Computed values

* ScGaAl₂N₄ [Cm]: PBEsol long-wavelength refractive index (mean over directions) 2.362